DFT results

r2SCAN run on TiMnNd2O6 (P2_1/c) finished: G-modulus = 74 GPa, Young's modulus of elasticity = 194 GPa
r2SCAN run on In3La2Si2 (C2/m) finished: G-modulus = 40.8 GPa, Young's modulus of elasticity = 101 GPa, Poisson coefficient = 0.23, calculated density = 6.47 g/cc, bulk modulus B = 62.9 GPa, universal elastic anisotropy index = 0.26
r2SCAN+rVV10 run on BeCdTe2 (P-4m2) finished: G-modulus = 22.5 GPa, Young's modulus of elasticity = 58.8 GPa, Poisson coefficient = 0.31, calculated density = 5.57 g/cc, bulk modulus B = 50.3 GPa, universal elastic anisotropy index = 0.48
r2SCAN run on gallium(II) selenide (Pnnm) finished: G-modulus = 15 GPa, Young's modulus of elasticity = 41 GPa
r2SCAN+rVV10 run on MoSn7Cd8Cu16Te24Se7Br (Cm) finished: G-modulus = 18 GPa, Young's modulus of elasticity = 49 GPa
r2SCAN run on Zn5Fe7Ti6 (P-3m1) finished: G-modulus = 79 GPa, Young's modulus of elasticity = 197 GPa
r2SCAN run on InY2Se (Cmcm) finished: G-modulus = 38 GPa, Young's modulus of elasticity = 97 GPa
r2SCAN run on AuPt2PdBa6 (R3) finished: G-modulus = 10.3 GPa, Young's modulus of elasticity = 27.3 GPa, Poisson coefficient = 0.32, calculated density = 6.23 g/cc, bulk modulus B = 25.4 GPa, universal elastic anisotropy index = 0.21
r2SCAN run on Al3Y2Ge (Pmm2) finished: G-modulus = 51.7 GPa, Young's modulus of elasticity = 126 GPa, Poisson coefficient = 0.22, calculated density = 4.28 g/cc, bulk modulus B = 67.1 GPa, universal elastic anisotropy index = 0.95
r2SCAN run on RhMn2Cr (P4/mmm) finished: G-modulus = 80.7 GPa, Young's modulus of elasticity = 202 GPa, Poisson coefficient = 0.25, calculated density = 7.81 g/cc, bulk modulus B = 134 GPa, universal elastic anisotropy index = 0.87
r2SCAN+U run on kanonaite (AlMnSiO5) finished: G-modulus = 75 GPa, Young's modulus of elasticity = 191 GPa
r2SCAN+rVV10 run on MnCa2Sb2 (Cmc2_1) finished: G-modulus = 22.6 GPa, Young's modulus of elasticity = 57.0 GPa, Poisson coefficient = 0.26, calculated density = 4.39 g/cc, bulk modulus B = 35.7 GPa, universal elastic anisotropy index = 1.3
r2SCAN run on Al3Zr5N (P6_3/mcm) finished: G-modulus = 76.5 GPa, Young's modulus of elasticity = 189 GPa, Poisson coefficient = 0.24, calculated density = 5.53 g/cc, bulk modulus B = 119 GPa, universal elastic anisotropy index = 0.10
r2SCAN run on K(H2SO4)(HSO4) (P21/c) finished: G-modulus = 9.2 GPa, Young's modulus of elasticity = 23.3 GPa, Poisson coefficient = 0.26, calculated density = 2.22 g/cc, bulk modulus B = 16.3 GPa, universal elastic anisotropy index = 0.18
r2SCAN run on Hf2Ba3O7 (I4/mmm) finished: G-modulus = 75 GPa, Young's modulus of elasticity = 189 GPa
r2SCAN run on Ga3Zn5Ba2 (P-4m2) finished: G-modulus = 25.1 GPa, Young's modulus of elasticity = 64.7 GPa, Poisson coefficient = 0.29, calculated density = 6.15 g/cc, bulk modulus B = 51.2 GPa, universal elastic anisotropy index = 0.99